Q: What does r2SCAN give for tetragonal La5Ru2Pt (I4/mcm)?
A: The hyperbolic bandwidth is 0.00 eV and the average interband dielectric loss factor ε″ over the 800–2500 nm band is 52.

Task: estimate the r2SCAN result for hexagonal Sr3Al4Sn2 (P-62m).
Answer: hyperbolic bandwidth 0.00 eV and average interband dielectric loss factor ε″ over the 800–2500 nm band 33

Q: What does r2SCAN give for monoclinic MgPdPt3 (P2_1/m)?
A: The hyperbolic bandwidth is 0.00 eV and the average interband dielectric loss factor ε″ over the 800–2500 nm band is 51.

Q: What does r2SCAN give for orthorhombic Zr4BS3 (Cmmm)?
A: The hyperbolic bandwidth is 0.09 eV and the average interband dielectric loss factor ε″ over the 800–2500 nm band is 23.

Task: estimate the r2SCAN result for Ba2PtAuIn4 (Amm2).
Answer: hyperbolic bandwidth 0.00 eV and average interband dielectric loss factor ε″ over the 800–2500 nm band 29

Task: estimate the r2SCAN result for monoclinic TaMo10 (C2/m).
Answer: hyperbolic bandwidth 0.00 eV and average interband dielectric loss factor ε″ over the 800–2500 nm band 28

Task: estimate the r2SCAN result for Y3SnN2 (P63/mmc).
Answer: hyperbolic bandwidth 0.00 eV and average interband dielectric loss factor ε″ over the 800–2500 nm band 24

Task: estimate the r2SCAN result for TaNb6Rh2 (C2/m).
Answer: hyperbolic bandwidth 0.00 eV and average interband dielectric loss factor ε″ over the 800–2500 nm band 78